{"formula": "YSc4Al5", "sg": "P4/mmm", "xc": "r2SCAN meta-GGA", "4d orbital population per Y atom (occupied states)": 2.3, "occupied Y 4d band center relative to the Fermi level [eV]": -2.18, "3d orbital population per Sc atom (occupied states)": 2.0, "occupied Sc 3d band center relative to the Fermi level [eV]": -1.92, "3p orbital population per Al atom (occupied states)": 2.3, "occupied Al 3p band center relative to the Fermi level [eV]": -2.69}
{"formula": "triclinic C18H20Br2N4O6", "sg": "P-1", "xc": "r²SCAN+rVV10", "2p orbital population per C atom (occupied states)": 2.6, "VBM-referenced center of mass of the occupied C 2p partial DOS [eV]": -5.11, "1s orbital population per H atom (occupied states)": 0.6, "VBM-referenced center of mass of the occupied H 1s partial DOS [eV]": -5.59, "2p orbital population per O atom (occupied states)": 4.6, "VBM-referenced center of mass of the occupied O 2p partial DOS [eV]": -3.56}